Calculated properties

We ran AM05 on Ag₃Au [#65] and found that its volume of the unit cell is 133.4 Å³, its number of formula units Z is 2 and its volume per atom is 16.68 Å³. When Ti2MnCu2Zn2 [I4/mmm] is calculated with r2SCAN meta-GGA, the volume of the unit cell is 187.0 Å³ and the number of atoms in the cell is 14. When RhBa [#63] is calculated with DFT (PBE), the cell volume V is 248.5 Å³ and the number of formula units Z is 4. When GaIn₄N₂Sb₃ [#160] is calculated with DFT (PBEsol), the unit-cell volume (hexagonal axes, 30 atoms) is 743.9 Å³.